- MgO [F-43m]: rSCAN cell volume V 94.92 Å³, number of formula units Z 4, volume per atom 11.87 Å³
- Ca2Cu2In [Immm]: HSE06 hybrid DFT volume of the unit cell 230.9 Å³, number of formula units Z 2